First-principles data

Compound, Symmetry, System, Theory, Remark, Result
tetracyanoethylene, "P2₁/c, #14", "ε_biax = +1.6% in the (010) plane, all other strains zero", DD-RSH-CAM, -, computed band-gap energy 4.64 eV
magnesium chromium iodide (Mg₃CrI₈), "C2/m, #12", -, r²SCAN+U+rVV10, -, paramagnetic Curie–Weiss temperature 6.1 K
intermetallic Sc₁₀RuPd₃, "P6₃/mmc, #194", -, DFT (r2SCAN), -, spontaneous magnetization 0.036 T; electron spin polarisation at εF -13 %
sodium samarium thulium selenide (Na₃SmTm₂Se₆), "C2/m, #12", -, r²SCAN+rVV10, -, electron effective mass me* along the a direction 0.44 mₑ; electron m* (∥ b) 0.44 mₑ; electron effective mass perpendicular to the ab plane 0.67 mₑ
cesium cerium nickel sulfide (CsCe₂NiS₅), "Immm, #71", -, DFT (r2SCAN), -, average Bader volume of Cs 34.0 Å³; average Bader volume of Ce 19.5 Å³; average Bader volume of Ni 10.8 Å³; average Bader volume of S 27.0 Å³
lithium copper cobalt oxide (Li₃Cu₄CoO₈), "C2/m, #12", -, r²SCAN+U, -, formation enthalpy -1.26 eV/atom
LuScCu₂O₂Se₂, "P4mm, #99", uniaxial [110] strain of -4.5%, DFT (r2SCAN), -, energy at which optical absorption first reaches 10 per micrometre 2.414 eV; reflectivity R(λ = 589 nm) 28.83 %; refractive index at 589 nm 3.313; refractive index at 193 nm 2.638; imaginary part of the refractive index at 193 nm 2.106
Cd2Hg4STe5, P3m1, +1.5% uniaxial strain along [1-100], SOGGA, without LO-TO splitting, highest phonon wavenumber at q = 0 (without LO–TO splitting) 264 cm^-1
Pb2ZnTe3, Immm, -, SevenNet-0 (machine-learned potential), -, formation enthalpy -0.35 eV/atom
beryllium diphosphide, "C2/c, #15", "S dopant on a P site, 8f site at (0.17, 0.06, 0.92)", r²SCAN with HSE06 band edges, -, charge-state transition level (+/0) referenced to the VBM 0.95 eV; charge-state transition level (+/0) under the CBM 0.60 eV
intermetallic RuRh₄Pt₄, "I4/mmm, #139", -, DFT (r2SCAN), -, EFG tensor eigenvalue Vzz for Ru 0.85 ×10²¹ V/m²; electric field gradient asymmetry η at the ruthenium nucleus 0.00; Ru quadrupolar coupling constant CQ (absolute value) 9.43 MHz; highest ν_NQR(Ru) 2.83 MHz; EFG tensor eigenvalue Vzz for Rh -0.52 ×10²¹ V/m²
AlPSeS₃, "P1, #1", -, DFT (r2SCAN), -, C44 27.6 GPa; C55 29.2 GPa; C66 15.1 GPa; C14 0.7 GPa; C15 -0.9 GPa; C16 1.2 GPa
pyrochlore Ca₂Ru₂O₇, -, -, DFT (r2SCAN), -, formation enthalpy -1.97 eV/atom
barium gadolinium gold telluride (BaGdAuTe₃), "Cmcm, #63", -, r²SCAN+rVV10, -, Gd quadrupolar coupling constant CQ (absolute value) 130 MHz; highest ν_NQR(Gd) 73.7 MHz
MgTiIrCu, F-43m, -, DFT (r2SCAN), -, imaginary part of the interband dielectric function at 0.5 eV 40; imaginary part of the interband dielectric function at 0.75 eV 38; imaginary part of the interband dielectric function at 1 eV 34; imaginary part of the interband dielectric function at 1.25 eV 21; imaginary part of the interband dielectric function at 1.5 eV 15; imaginary part of the interband dielectric function at 2 eV 20
lanthanum zinc vanadium oxide (La₂ZnVO₆), "P2₁/c, #14", -, r²SCAN+U, -, C46 2.2 GPa
Sr₂Bi₂Ti₂OF₂, "I4/mmm, #139", -, DFT (r2SCAN), -, magnetic moment per atom 0.00 μB per atom
magnesium iridium arsenide (Mg₄Ir₇As₆), "Im-3m, #229", -, DFT (r2SCAN), -, "temperature coefficient of resistivity at 300 K 0.35 % per K; volume resistivity at 77 K 18 uOhm cm; ρ_wire (8 nm, 300 K, best of three axes) 120 uOhm cm; current-weighted electron mean free path at 300 K 2.9 nm; Drude relaxation time at 300 K 6.8 fs; electronic part of the thermal conductivity at 300 K derived from the electrical resistivity via the W–F law 7.4 W/mK"
intermetallic IrPt₇, "Fm-3m, #225", -, DFT (r2SCAN), -, modulus of rigidity 70.4 GPa; modulus of elasticity 195 GPa; Poisson ratio (ν) 0.39; density 21.4 g/cm^3; modulus of hydrostatic compression 285 GPa; universal anisotropy index A^U 0.14
titanium tin oxide (TiSn₇O₁₆), "Immm, #71", -, r²SCAN shifted to the HSE06 gap, -, refractive index for 589 nm light polarised parallel to the a-axis 2.02; refractive index nb at 589 nm 2.00; refractive index nc at 589 nm 2.11
P4/mmm NbRu(101) on Fm-3m Pd(110), -, -, r²SCAN+rVV10, -, work of separation (WoS) 4.74 J/m2; shortest interatomic distance across the interface 2.44 Å; contact potential difference (CPD) -0.51 eV
scandium zirconium rhodium boride (Sc₂ZrRh₅B₂), "P4/mbm, #127", -, DFT (r2SCAN), -, imaginary part of the interband dielectric function at 0.5 eV 55; imaginary part of the interband dielectric function at 0.75 eV 50; imaginary part of the interband dielectric function at 1 eV 29; imaginary part of the interband dielectric function at 1.25 eV 22; imaginary part of the interband dielectric function at 1.5 eV 19; imaginary part of the interband dielectric function at 2 eV 16
lanthanum manganese iron germanide (La₂Mn₃FeGe₄), "P-4m2, #115", -, DFT (r2SCAN), -, largest magnetic moment from the spin density integrated over an atomic sphere 3.76 μB
C₁₁H₁₆ClN₃O₆S₂, "P-1, #2", -, r²SCAN+rVV10, -, formation enthalpy -0.34 eV/atom